Simulation summary

tetragonal La5GaTe8 [I-4]; r²SCAN+rVV10 shifted to the HSE06 gap; calculated offset of the absorption onset above the band gap 0.47 eV; photon energy at which the direct absorption coefficient reaches 10 μm⁻¹ 2.11 eV; direct optical absorption coefficient α at λ = 589 nm 9.7 per μm; maximum theoretical PV efficiency for a 0.5-micrometer-thick absorber (direct absorption only) 18.2 %